{"formula": "half-Heusler MgCuSb", "case": "-1.5% isotropic strain within the (001) plane", "xc": "PBEsol+D3(BJ)", "remark": "doubtful", "mean in-plane stress, positive in tension [GPa]": -2.058}
{"formula": "Sc2ZnSb4", "sg": "P-4m2", "case": "+0.8% isotropic strain within the (001) plane", "xc": "DFT-PBEsol", "mean in-plane stress, positive in tension [GPa]": 0.795}